r2SCAN predicts that Cu$_3$TeS$_2$ in C2/m has an interband ε$_2$ at 0.5 eV of 61, an interband ε$_2$ at 0.75 eV of 38, an interband ε$_2$ at 1 eV of 23, an interband ε$_2$ at 1.25 eV of 14, an interband ε$_2$ at 1.5 eV of 11 and an interband ε$_2$ at 2 eV of 8.3.

r2SCAN gives Sc4CoAu in C2/c an absorption cross section per unit volume of a small sphere in water from 400 to 700 nm of 16 μm²/μm³ and an absorption cross section per unit volume of a small sphere in water from 700 to 1350 nm of 6.5 μm²/μm³.